Calculated properties

Calculations on Cd$_3$BeTe$_4$ (space group #215) with r2SCAN+rVV10 yield a static ε$_r$ of 10.

With r²SCAN, we obtain for RbTeO$_3$ (space group #225) an average volume per atom of 14 Å³/atom.

With r2SCAN+rVV10, we obtain for YIn(BO3)2 (space group R-3) a magnetic moment of 0.0 μB per atom.

With BLYP, we obtain for LiIrIn$_2$ (space group #225) an electronic density of states near the Fermi level (within about 0.2 eV) of 0.458 states/eV per atom and a mean Fermi velocity ⟨v$_F$⟩ of 7.634 10⁵ m/s.

Calculations on ε-TiH$_2$ with LDA yield an electronic density of states near the Fermi level (within about 0.2 eV) of 0.402 states/eV per atom, a mean Fermi velocity ⟨v$_F$⟩ of 2.380 10⁵ m/s, a free-carrier plasma energy averaged over all directions of 3.208 eV, a bare in-plane plasma frequency ω$_p$,ab of 3.144 eV, a c-axis Drude plasma frequency of 3.333 eV and a direction-averaged resistivity scaling figure of merit (ρ$_{0λ}$) of 14.08 10⁻¹⁶ Ω m².

With r2SCAN+rVV10, we obtain for K4Cu3Cl8 (space group I4/mmm) a max. atomic moment of 0.38 Bohr magnetons, a volume magnetization μ$_{0M}$ of 0.00 T and an energy of the lowest non-ferromagnetic order relative to the ferromagnetic state of -6 meV per magnetic atom.

Calculations on Ti3SiCN3 (space group P4mm) with SevenNet-l3i5 (machine-learned potential) yield an E$_f$ of -1.1 eV atom⁻¹.

Experimentally, CoO(OH) (R-3m) has a density of 4.6 g/cm³. With r2SCAN+U, we obtain for CoO(OH) (space group R3m) a density of 4.96 g/cm³ and an E$_{hull}$ (compound itself excluded from the hull) of -20 meV per atom.

Calculations on ordered Ga$_{0.5}$Al$_{0.5}$N (space group #160) (-0.8% (0001) biaxial strain) with r²SCAN yield a m$_e$* of 0.24 m0.

With WC, we obtain for a neutral O vacancy in stishovite (SiO$_2$) (space group #136) (-3.6% biaxial (001) strain, 24-atom supercell, Si-rich conditions) (remark: doubtful: it includes the strain energy of another functional's geometry) a ΔE$_f$ of 2.4 eV.

With r²SCAN, we obtain for Cs$_2$ZrAsF$_3$ (space group #156) an optical dielectric constant of 4.39, a frequency of the lowest-lying optical mode of -59 1/cm, a maximum zone-center phonon frequency with LO-TO splitting of 533 1/cm, a maximum principal refractive index n$_{max}$ of 2.54 and a largest principal Born effective charge of Zr of 9.51 e.

Calculations on BaGdTh2As4 (space group Imma) with r2SCAN+rVV10 yield an average volume per atom of 29 Å³/atom.

With r2SCAN+rVV10, we obtain for PbBi$_2$CuO$_5$ (space group #81) a density of 9.46 g/cm³, an atomization energy per atom of 3.88 eV atom⁻¹ and an electronic density of states at the Fermi level N(E$_F$) of 0.058 per eV per atom.

With r²SCAN, we obtain for HfVNb$_2$N$_4$ (space group #187) a frequency of the lowest Γ-point optical mode (negative values denote imaginary frequencies) of 105.8 1/cm.

Calculations on BaMgTe$_2$ (space group #10) with HSEsol yield a calculated energy gap of 2.2 eV.

Calculations on a two-dimensional (2D) nanosheet of HfZrNbS$_6$ (space group #8) (2 monolayers) with PBE yield a calculated energy gap of 0.0 eV.